compound  symmetry  method  remark  result
CsK2Pt3P2  No. 166  r2SCAN+rVV10  -  principal component of the electric field gradient at the cesium site -10.4 ×10²¹ V/m²; asymmetry parameter η of the Cs EFG tensor 0.00; unsigned quadrupole coupling constant (QCC) of Cs 0.859 MHz; highest ν_NQR(Cs) 0.184 MHz; principal component of the electric field gradient at the potassium site 0.78 ×10²¹ V/m²; asymmetry parameter η of the K EFG tensor 0.00
La3Pd4Ge4  No. 71  r²SCAN  -  per-axis rms displacement of La atoms from equilibrium at 298 K 0.094 Å; per-axis rms displacement of Pd atoms from equilibrium at 298 K 0.105 Å; per-axis rms displacement of Ge atoms from equilibrium at 298 K 0.098 Å
amorphous As0.3Te0.25Se0.45  -  r2SCAN+rVV10  a learned potential made the glass  density 4.800 g/cm3; elastic modulus 16.075 GPa; average coordination number 2.363; average nearest-neighbor bond length 2.517 Å; formation energy per atom (E_form) 0.018 eV atom⁻¹
HfZr2N  No. 36  r²SCAN  -  N(E) within ~0.2 eV of E_F 0.602 states/eV per atom